DFT results

orthorhombic silver metaniobate [Cmcm] was studied in DFT (r2SCAN), where its mean atoms-in-molecules (AIM) charge on Ag equals 0.72 e, its mean atoms-in-molecules (AIM) charge on Nb equals 2.91 e and its mean atoms-in-molecules (AIM) charge on O equals -1.21 e.
Within DFT (r2SCAN), orthorhombic Fe5Ti6Ge [Immm] is found to have a mean atoms-in-molecules (AIM) charge on Ti of 1.20 e, a mean atoms-in-molecules (AIM) charge on Fe of -1.16 e and a mean atoms-in-molecules (AIM) charge on Ge of -1.43 e.
Within r2SCAN+rVV10, monoclinic Au2CaF12 [C2] is found to have a mean atoms-in-molecules (AIM) charge on Ca of 1.72 e, a mean atoms-in-molecules (AIM) charge on Au of 2.21 e and a mean atoms-in-molecules (AIM) charge on F of -0.51 e.
Within r2SCAN+rVV10, orthorhombic Bi2TlRb2Cs [Ibam] is found to have a mean atoms-in-molecules (AIM) charge on Cs of 0.65 e, a mean atoms-in-molecules (AIM) charge on Rb of 0.73 e, a mean atoms-in-molecules (AIM) charge on Tl of -0.02 e and a mean atoms-in-molecules (AIM) charge on Bi of -1.05 e.
tetragonal AuPt4Sc5 [P4/mmm] was studied in DFT (r2SCAN), where its mean atoms-in-molecules (AIM) charge on Sc equals 1.68 e, its mean atoms-in-molecules (AIM) charge on Pt equals -1.72 e and its mean atoms-in-molecules (AIM) charge on Au equals -1.51 e.
Within DFT (r2SCAN), orthorhombic LaCa2S3 [Immm] is found to have a mean atoms-in-molecules (AIM) charge on Ca of 1.47 e, a mean atoms-in-molecules (AIM) charge on La of 1.70 e and a mean atoms-in-molecules (AIM) charge on S of -1.55 e.
monoclinic SbO2F [C2/c] was studied in DFT (r2SCAN), where its mean atoms-in-molecules (AIM) charge on Sb equals 3.19 e, its mean atoms-in-molecules (AIM) charge on O equals -1.22 e and its mean atoms-in-molecules (AIM) charge on F equals -0.76 e.
monoclinic Ni2Ti6N [C2/m] was studied in DFT (r2SCAN), where its mean atoms-in-molecules (AIM) charge on Ti equals 0.99 e, its mean atoms-in-molecules (AIM) charge on Ni equals -2.01 e and its mean atoms-in-molecules (AIM) charge on N equals -1.93 e.